Computed values

compound	symmetry	theory	result
tungsten oxytetrachloride	I4, no. 79	optB88-vdW	volume of the unit cell (Z = 2) 278.8 Å³
WMo3N4	P-3m1	LDA	volume of the unit cell (8 atoms) 77.92 Å³; volume per atom 9.740 Å³
TaAl2	P6/mmm, no. 191	r2SCAN	volume of the unit cell (3 atoms) 48.12 Å³
RuIrCuPt	P4mm	SevenNet-l3i5 (machine-learned potential)	volume of the unit cell (Z = 1) 56.69 Å³
Na6Bi2SC4O16	Fd-3, no. 203	MACE-MPA-0 (machine-learned potential)	volume of the unit cell 3088 Å³; number of atoms in the cell 232
RhAuBi3	P21/c	r2SCAN+rVV10	volume of the unit cell 511.4 Å³; number of formula units Z 4
carbon	P43212, no. 96	MACE-MPA-0 (machine-learned potential)	volume of the unit cell 65.78 Å³; number of atoms in the cell 12
Hf6CoSe2	P-62m, no. 189	PET-OMat-S (machine-learned potential)	volume of the unit cell 170.3 Å³; number of atoms in the cell 9